Crystal  Space group  Method  Result
Sr₂RhPdIn₄  Amm2  DFT-r2SCAN  volume of the unit cell 390.4 Å³; number of atoms in the cell 16
Y₃Mg₃PtAu₂  P6̄2m  DFT-r2SCAN  volume of the unit cell 200.0 Å³; number of atoms in the cell 9
Ca₄Au₄Si₃Ge  R3  MACE-MPA-0 (machine-learned potential)  volume of the unit cell (hexagonal axes) 841.0 Å³; number of formula units Z 3
Ti2TaW5  P42/mmc  N12  volume of the unit cell (Z = 2) 253.4 Å³; volume per atom 15.84 Å³
Pb2ThCl8  Cm  r2SCAN+rVV10  volume of the unit cell (22 atoms) 591.1 Å³; volume per atom 26.87 Å³
WMoSe4  P-6m2  PET-MAD-S 1.6+D3(BJ) (machine-learned potential)  volume of the unit cell 124.6 Å³; number of formula units Z 1
Y₃Pd₄As₄  Immm  DFT-PBEsol  volume of the unit cell (22 atoms) 416.1 Å³
HgNb₂  P6₃/mmc  PW91  volume of the unit cell 113.9 Å³; number of atoms in the cell 6
Si3GeO8  C2  PET-OMat-S+D3(BJ) (machine-learned potential)  volume of the unit cell 335.6 Å³; number of atoms in the cell 24; volume per atom 13.98 Å³
ZnB₂O₄  C2/c  HISS  volume of the unit cell (28 atoms) 224.5 Å³
Rb₂ReO₄  C2/m  DFT-r2SCAN  volume of the unit cell (Z = 4) 570.6 Å³
Ca₂PdAu  Fm3̄m  DFT (LDA)  volume of the unit cell 332.1 Å³; number of formula units Z 4
Al₆PAs₅  P3m1  PET-OMat-S (machine-learned potential)  volume of the unit cell (Z = 1) 277.0 Å³; volume per atom 23.08 Å³
Sr₄Br₃Cl₅  Pm  TM  volume of the unit cell 375.3 Å³; number of atoms in the cell 12
Ti₃TaIn₂  P4/mmm  DFT-PBEsol  volume of the unit cell (6 atoms) 108.3 Å³; volume per atom 18.05 Å³
CaB2TeO6  P1  DFT-r2SCAN  volume of the unit cell 122.9 Å³; number of formula units Z 1; volume per atom 12.29 Å³